r2SCAN meta-GGA run on AgInHfS₄ (Imma) finished: wavenumber ν̃ of the most intense IR line = 179 cm^-1, intensity of the strongest infrared line = 694 km/mol, infrared intensity sum = 3284 km/mol, maximum polar-mode LO frequency ωLO = 348 cm^-1
r2SCAN+rVV10 and r2SCAN run on layered double perovskite Cs₄CdSb₂Cl₁₂ finished: wavenumber ν̃ of the most intense IR line = 212 cm^-1, intensity of the strongest infrared line = 1690 km/mol, infrared intensity sum = 3742 km/mol, maximum polar-mode LO frequency ωLO = 302 cm^-1
r2SCAN meta-GGA run on NaHSeO₄ (sodium biselenate) (P2₁/c) finished: wavenumber ν̃ of the most intense IR line = 3118 cm^-1, intensity of the strongest infrared line = 1391 km/mol, infrared intensity sum = 3867 km/mol, maximum polar-mode LO frequency ωLO = 3169 cm^-1
r2SCAN and HSE06 run on Sr₂Cu(PO₄)₂ (C2/m) finished: wavenumber ν̃ of the most intense IR line = 937 cm^-1, intensity of the strongest infrared line = 2163 km/mol, infrared intensity sum = 7258 km/mol, maximum polar-mode LO frequency ωLO = 1170 cm^-1
r2SCAN+rVV10 and r2SCAN run on BaV₂O₂F₈ (P1̄) finished: wavenumber ν̃ of the most intense IR line = 634 cm^-1, intensity of the strongest infrared line = 1194 km/mol, infrared intensity sum = 4519 km/mol, maximum polar-mode LO frequency ωLO = 1122 cm^-1
r2SCAN+rVV10 and r2SCAN run on ZnMoTeO6 (P21212) finished: wavenumber ν̃ of the most intense IR line = 660 cm^-1, intensity of the strongest infrared line = 1588 km/mol, infrared intensity sum = 8645 km/mol, maximum polar-mode LO frequency ωLO = 982 cm^-1
r2SCAN+U and HSE06 run on HfMoO4 (C2/m) finished: wavenumber ν̃ of the most intense IR line = 345 cm^-1, intensity of the strongest infrared line = 2241 km/mol, infrared intensity sum = 8541 km/mol, maximum polar-mode LO frequency ωLO = 763 cm^-1
r2SCAN+U and HSE06 run on CaCrF₅ (C2/c) finished: wavenumber ν̃ of the most intense IR line = 567 cm^-1, intensity of the strongest infrared line = 715 km/mol, infrared intensity sum = 2382 km/mol, maximum polar-mode LO frequency ωLO = 713 cm^-1